| Compound | Space group | Functional | Result |
|---|---|---|---|
| MoTe | R-3m, #166 | r2SCAN+rVV10 | volume of the unit cell (hexagonal axes) 273.2 Å³; number of atoms in the cell 12 |
| cubic perovskite BaSiO3 | - | MS2 | volume of the unit cell 55.04 Å³; number of atoms in the cell 5 |